Computed values

SnTiSe₂Te₂ in P2/m by r2SCAN+rVV10 => min. optical phonon freq. at Γ (imag. as negative) 47.90 cm-1
hexagonal tungsten silicide in P6₂22, uniaxial strain ∥ [11-20]: +0.8% by DFT (r2SCAN) => min. optical phonon freq. at Γ (imag. as negative) 159.8 cm-1
SrO4Br2 in Ccce by HSE06+D3 => min. optical phonon freq. at Γ (imag. as negative) 73.98 cm-1
NiAu in P4/nmm, at 8 GPa by DFT (r2SCAN) => min. optical phonon freq. at Γ (imag. as negative) 82.40 cm-1
L10 VPt, ε_biax = +2% in the (001) plane by WC => min. optical phonon freq. at Γ (imag. as negative) 159.4 cm-1
ScTaN₂O in Pmc2₁ by PET-OMat-S (machine-learned potential) => min. optical phonon freq. at Γ (imag. as negative) 96.86 cm-1
Ti₂GeC in R3m by PET-OMat-S (machine-learned potential) => min. optical phonon freq. at Γ (imag. as negative) 127.7 cm-1
indium bismuth arsenide In₂BiAs in I-42d by PET-OMAD-S (machine-learned potential) => min. optical phonon freq. at Γ (imag. as negative) 27.72 cm-1, orientation-averaged phonon thermal conductivity at room temperature 3.245 W/m-K, in-plane (⊥ c) lattice thermal conductivity at room temperature 3.331 W/m-K, phonon thermal conductivity along the c-axis at room temperature 3.073 W/m-K, orientation-averaged phonon thermal conductivity at room temperature for isotopically pure material 3.246 W/m-K
MoNiAl2 in Fm-3m by HSE03 => min. optical phonon freq. at Γ (imag. as negative) 194.4 cm-1
TiSi₃C₄ in Amm2 by PET-OMAD-S (machine-learned potential) => min. optical phonon freq. at Γ (imag. as negative) 177.3 cm-1
calcium selenate in I-4 by DFT (PBEsol) => min. optical phonon freq. at Γ (imag. as negative) 50.47 cm-1, relative permittivity εr (electronic contribution, averaged over directions) 2.031, directionally averaged long-wavelength refractive index 1.425, extraordinary minus ordinary refractive index -0.001
Zr₄Nb₃ intermetallic in I4/mmm by PET-OMat-S (machine-learned potential) => min. optical phonon freq. at Γ (imag. as negative) 32.09 cm-1
ordered In₀.₅Ga₀.₅P₀.₅Sb₀.₅ in P3m1, ε_biax = -1% in the (0001) plane by DFT (PBEsol) => min. optical phonon freq. at Γ (imag. as negative) 32.89 cm-1
HfZrN₂O in I4mm, at 12 GPa by DFT (r2SCAN) => min. optical phonon freq. at Γ (imag. as negative) 110.5 cm-1
silver vanadium selenide Ag₃VSe₄ in P-43m by DFT (r2SCAN) => min. optical phonon freq. at Γ (imag. as negative) 32.76 cm-1
CeAu2Al in Fm-3m by PET-OMat-S (machine-learned potential) => min. optical phonon freq. at Γ (imag. as negative) 62.80 cm-1